Computed values

r2SCAN+rVV10 gives RhH₂Cl₆ (C2/c, No. 15) a separation of the two highest valence bands in the VBM spin channel of 0.09 eV.

HSE06 gives the (Cl_C–Hᵢ) defect complex in 4H-silicon carbide (P6₃mc, No. 186) (remark: Cl_C–H_i(+4) may not be converged) an E(4+/2+) - E_VBM of 0.10 eV and an E_CBM - E(4+/2+) of 3.04 eV.

r2SCAN predicts that TiCo₅Ga₂ (I4/mmm, No. 139) has a lightness (L*) of 78, a CIELAB a* of -1, a b* value of 1 and a CIELAB chroma C* of 1.

r2SCAN+rVV10 predicts that NaYBr₄ (P2/m, No. 10) has an energy above the convex hull of 15 meV/atom, a cohesive energy of the solid of 3.91 eV per atom and a density of 3.80 g/cc.

r2SCAN+U predicts that Ba₂MgMo₄O₁₀(SeO₃)₄ (P1, No. 1) has an effective electron mass along a direction 7° from [010] of 22 mₑ and an electron effective mass at 15° from [10−1] of 50 mₑ.

r2SCAN+U predicts that CsAgFeCrV₂O₉ (P2₁/m, No. 11) has an E_f of -2.1 eV per atom.

r2SCAN+rVV10 shifted to the HSE06 gap gives Na₂CeUSe₄ (P2/m, No. 10) a zero-frequency electronic refractive index of 2.60, a high-frequency dielectric constant of 6.74, an optical constant n at 589 nm of 2.19, a birefringence Δn at long wavelengths of 0.506, a Δn at 589 nm of 0.315 and a direct absorption edge (α = 1 μm⁻¹) of 1.20 eV.

r2SCAN gives BaLa₂IrO₆(O₂) (P2/m, No. 10) a bulk modulus K of 120 GPa.